Simulation summary

* SnTiSr2O6 in #12: rigid-ion Morse (force field) (remark: doubtful) cell volume (Z = 2) 254.7 Å³, volume per atom 12.73 Å³
* Ir2RuW in #119: hybrid DFT (HSE06) cell volume V (Z = 2) 113.4 Å³
* IrSiS in #14: DFT (PBEsol) unit cell volume 187.4 Å³, number of formula units Z 4
* SnZnTlBr5 in #15: r2SCAN+rVV10 cell volume (Z = 4) 1083 Å³
* CdHg4Te5 in R3m: r2SCAN+D4 volume of the unit cell (hexagonal axes, 30 atoms) 1050 Å³
* Au2Mo3V3 in #155: PET-OMat-S (machine-learned potential) cell volume V (hexagonal axes, 24 atoms) 365.7 Å³
* Al2InPSb2 in #156: DFT (PBEsol) cell volume V (Z = 1) 166.5 Å³
* Al2O3 in Pbcn: SevenNet-0 (machine-learned potential) volume of the unit cell 171.4 Å³, number of formula units Z 4, volume per atom 8.570 Å³
* La3Ba4Ge13 in #63: DFT (r2SCAN) volume of the conventional unit cell (80 atoms) 2137 Å³
* Mo3HfO6 in #148: DFT (r2SCAN) cell volume V (hexagonal axes, Z = 6) 796.2 Å³
* Eu2ZnB2O6 in #12: DFT (r2SCAN) unit cell volume 250.1 Å³, number of formula units Z 2, volume per atom 11.37 Å³
* Sb2SeTe2 in #160: SevenNet-0+D3(BJ) (machine-learned potential) unit-cell volume (hexagonal axes) 445.0 Å³, number of formula units Z 3, volume per atom 29.67 Å³
* Al3Pt2 in #164: PET-OMat-S (machine-learned potential) volume of the conventional unit cell 81.41 Å³, number of atoms in the cell 5
* Os3Zr5C in #123: DFT (r2SCAN) unit-cell volume 155.4 Å³, number of atoms in the cell 9
* Al4NiCo3 in #229: DFT (PBEsol) volume of the unit cell (Z = 2) 182.2 Å³, volume per atom 11.39 Å³
* MnCu2SiSe4 in #121: DFT (PBEsol) cell volume V (16 atoms) 335.8 Å³
* TaS2 (tantalum disulfide) in #166: DFT (LDA) unit cell volume (hexagonal axes) 325.3 Å³, number of formula units Z 6
* Cr2Se2S in #11: r2SCAN+rVV10 unit-cell volume (10 atoms) 191.1 Å³
* Cs2OsO4 in Cmcm: r2SCAN+rVV10 volume of the conventional unit cell (Z = 4) 669.2 Å³
* NbTaC2 in #12: DFT (PBEsol) cell volume V 175.7 Å³, number of formula units Z 4, volume per atom 10.98 Å³
* ZnHgSTe in #156: DFT (PBEsol) volume of the unit cell 106.5 Å³, number of atoms in the cell 4
* Rh6CaGe4 in #187: DFT (r2SCAN) conventional cell volume (11 atoms) 169.5 Å³
* Al4Ca in #139: PBEsol+D4 unit cell volume (Z = 2) 202.8 Å³
* Zn3RhBa2Ge4 in #115: DFT (r2SCAN) unit cell volume 212.9 Å³, number of formula units Z 1
* Ga2Ag2S3O in #5: DFT (r2SCAN) unit cell volume (Z = 2) 306.8 Å³
* Cu2LaP2 in #139: DFT (PBEsol) unit-cell volume 163.5 Å³, number of formula units Z 2
* AlCuRuW in #47: DFT (PBE) unit cell volume (Z = 1) 56.93 Å³
* Ni6Ba4SO16 in #42: PBE+U cell volume 1877 Å³, number of atoms in the cell 108
* PbSb2Te4 in #166: r2SCAN+rVV10 conventional cell volume (hexagonal axes, 21 atoms) 700.3 Å³
* V2Ag6O7 in #13: PBE+U unit-cell volume 474.9 Å³, number of atoms in the cell 30, volume per atom 15.83 Å³
* Cu12W2Zn in #12: DFT (r2SCAN) unit cell volume 372.6 Å³, number of atoms in the cell 30
* Cu2BeSiS4 in I-4: DFT (r2SCAN) volume of the conventional unit cell (Z = 2) 265.0 Å³, volume per atom 16.56 Å³